| formula | space group | case | functional | remark | result |
|---|---|---|---|---|---|
| monoclinic FeNi5 | P2/m | - | r2SCAN+rVV10 | - | net magnetization 1.1 Bohr magnetons per atom |
| O60La40 glass | - | Pt at an interstitial site | HSE06 | this method failed its lab check; a learned potential made the glass | site-to-site spread (1σ) of the (+4/+3) transition level above the valence band maximum 0.60 eV; site-to-site spread (1σ) of the (+3/+2) transition level above the valence band maximum 0.24 eV; site-to-site spread (1σ) of the (+2/+1) transition level above the valence band maximum 0.39 eV; site-to-site spread (1σ) of the (+1/0) transition level above the valence band maximum 0.21 eV; site-to-site spread (1σ) of the (0/-1) transition level above the valence band maximum 0.28 eV; site-to-site spread (1σ) of the (+4/+2) transition level above the valence band maximum 0.34 eV |
| film of hexagonal MoTe2(0001) on monoclinic ZnV2O6(201) | - | - | r2SCAN+rVV10 | - | work of separation 0.297 J m⁻²; shortest interfacial contact distance 3.02 Å; interface dipole barrier -1.24 eV |
| Sc3AlO | Pmmm | - | HSE06 | - | incompressibility 98 GPa |